{"formula": "Sr2RhTaO6", "sg": "#87", "case": "Nd-on-Sr substitution (Nd_Sr), in the growth that favours it most", "xc": "r²SCAN with HSE06 band edges", "remark": "further charges may be stable", "formation energy (EF = Eg/2) [eV]": 0.55}
{"formula": "Ca2MgO3", "sg": "#164", "case": "Ca vacancy (V_Ca), in the growth that favours it most", "xc": "r²SCAN with HSE06 band edges", "formation energy (EF = Eg/2) [eV]": -0.18}
{"formula": "La2ZnPdO6", "sg": "#14", "case": "La vacancy (V_La), in equilibrium with the phases into which the crystal would decompose", "xc": "r²SCAN with HSE06 band edges", "formation energy (EF = Eg/2) [eV]": 4.41}
{"formula": "neodymium iodate", "sg": "#14", "case": "O vacancy (V_O), site 4e at 0.33 0.59 0.88, in equilibrium with the phases into which the crystal would decompose", "xc": "r²SCAN with HSE06 band edges", "remark": "further charges may be stable", "formation energy (EF = Eg/2) [eV]": 1.57}
{"formula": "Ta6O13(TeO3)2", "sg": "#176", "case": "native Te interstitial (Te_i), in the growth that favours it most", "xc": "r²SCAN+rVV10 with HSE06 band edges", "remark": "further charges may be stable", "formation energy (EF = Eg/2) [eV]": 1.71}
{"formula": "K2Na4Be2O5", "sg": "#136", "case": "Mg-on-Na substitution (Mg_Na), site 4e at 0 0 0.23, in the growth that favours it most", "xc": "r²SCAN with HSE06 band edges", "remark": "further charges may be stable", "formation energy (EF = Eg/2) [eV]": -0.08}
{"formula": "silver tetrachloroaurate", "sg": "#15", "case": "Li-on-Ag substitution (Li_Ag), in equilibrium with the phases into which the crystal would decompose", "xc": "r²SCAN+rVV10 with HSE06 band edges", "formation energy (EF = Eg/2) [eV]": 0.09}
{"formula": "Ca4P6O19", "sg": "#2", "case": "Cl-on-O substitution (Cl_O), site 2i at 0.18 0.97 0.44, in the growth that favours it most", "xc": "r²SCAN with HSE06 band edges", "formation energy (EF = Eg/2) [eV]": 1.89}
{"formula": "chalcopyrite Ga2AsP", "case": "Mg-on-Ga substitution (Mg_Ga), in the growth that favours it most", "xc": "r²SCAN with HSE06 band edges", "formation energy (EF = Eg/2) [eV]": 0.26}
{"formula": "RbYS2", "sg": "#166", "case": "interstitial H (H_i), in the growth that favours it most", "xc": "r²SCAN+rVV10 with HSE06 band edges", "formation energy (EF = Eg/2) [eV]": 1.68}
{"formula": "Mg2Si", "sg": "Fm-3m", "case": "C on Si's site, in the growth that favours it most", "xc": "r²SCAN with HSE06 band edges", "formation energy (EF = Eg/2) [eV]": 1.66}
{"formula": "CuC2N3", "sg": "Cmcm", "case": "interstitial Li, in equilibrium with the phases into which the crystal would decompose", "xc": "r²SCAN+rVV10 with HSE06 band edges", "remark": "further charges may be stable", "formation energy (EF = Eg/2) [eV]": 0.51}
{"formula": "Tb3CuSnS7", "sg": "#173", "case": "Mg-on-Cu substitution (Mg_Cu), in the growth that favours it most", "xc": "r²SCAN with HSE06 band edges", "remark": "further charges may be stable", "formation energy (EF = Eg/2) [eV]": 1.04}
{"formula": "GaAl2N3", "sg": "#8", "case": "C-on-N substitution (C_N), site 2a at 0.85 0 0.82, in the growth that favours it most", "xc": "r²SCAN with HSE06 band edges", "formation energy (EF = Eg/2) [eV]": 2.20}
{"formula": "NiAs-type MgTe", "sg": "P63/mmc", "case": "Sc on Mg's site, in the growth that favours it most", "xc": "r²SCAN+rVV10 with HSE06 band edges", "formation energy (EF = Eg/2) [eV]": -0.59}
{"formula": "tetragonal lanthanum vanadate", "case": "interstitial H (H_i), in the growth that favours it most", "xc": "r²SCAN with HSE06 band edges", "formation energy (EF = Eg/2) [eV]": 0.15}
{"formula": "SrAlF5", "sg": "P21/c", "case": "Y on Sr's site, site 4e at 0.26 0.72 0.54, in the growth that favours it most", "xc": "r²SCAN with HSE06 band edges", "formation energy (EF = Eg/2) [eV]": -1.14}
{"formula": "Sr2GeO4", "sg": "Fddd", "case": "As on Ge's site, in the growth that favours it most", "xc": "r²SCAN with HSE06 band edges", "formation energy (EF = Eg/2) [eV]": -0.44}
{"formula": "Cd3ZnTe4", "sg": "#215", "case": "interstitial H (H_i), in the growth that favours it most", "xc": "r²SCAN+rVV10 with HSE06 band edges", "formation energy (EF = Eg/2) [eV]": 1.95}
{"formula": "half-Heusler NbRuSb", "case": "Ru vacancy (V_Ru), in the growth that favours it most", "xc": "r²SCAN with HSE06 band edges", "formation energy (EF = Eg/2) [eV]": 1.81}
{"formula": "Cu2WO4", "sg": "#2", "case": "native O interstitial (O_i), in the growth that favours it most", "xc": "r²SCAN with HSE06 band edges", "remark": "further charges may be stable", "formation energy (EF = Eg/2) [eV]": 0.87}
{"formula": "CsAg5Te3", "sg": "#136", "case": "Sr-on-Ag substitution (Sr_Ag), site 4g at 0.18 0.82 0, in the growth that favours it most", "xc": "r²SCAN+rVV10 with HSE06 band edges", "formation energy (EF = Eg/2) [eV]": 1.39}
{"formula": "Ca4SiN4", "sg": "P21/c", "case": "interstitial H, in the growth that favours it most", "xc": "r²SCAN with HSE06 band edges", "remark": "further charges may be stable", "formation energy (EF = Eg/2) [eV]": 0.34}
{"formula": "Ag2GaAlTe4", "sg": "#82", "case": "antisite Ga on the Ag sublattice (Ga_Ag), site 2a at 0 0 0, in the growth that favours it most", "xc": "r²SCAN+rVV10 with HSE06 band edges", "remark": "further charges may be stable", "formation energy (EF = Eg/2) [eV]": 1.31}